DFT results

Compound	Symmetry	Method	Number of electrons in occupied 3d states per Mn atom	Manganese 3d band centre (filled states only, Fermi level at zero) [eV]	Number of electrons in occupied 3d states per Ni atom	Nickel 3d band centre (filled states only, Fermi level at zero) [eV]	Number of electrons in occupied 5d states per Pt atom	Platinum 5d band centre (filled states only, Fermi level at zero) [eV]
Mn2NiPt8	C2/m, monoclinic	r2SCAN	5.5	-3.09	8.7	-2.13	9.0	-3.48